Task: estimate the r2SCAN result for Ni6Sc12Si (space group #204).
Answer: unit-cell volume 712.1 Å³, number of formula units Z 2 and volume per atom 18.74 Å³

Q: What does r2SCAN give for Al8As7N (space group #216)?
A: The conventional cell volume (Z = 4) is 1338 Å³.

Task: estimate the HSE06 result for MgCu2SiS4 (space group Pmn21).
Answer: unit cell volume 303.0 Å³ and number of atoms in the cell 16

Task: estimate the r²SCAN+U result for FeGa(AsO4)2 (space group P3221).
Answer: unit-cell volume (36 atoms) 511.9 Å³ and volume per atom 14.22 Å³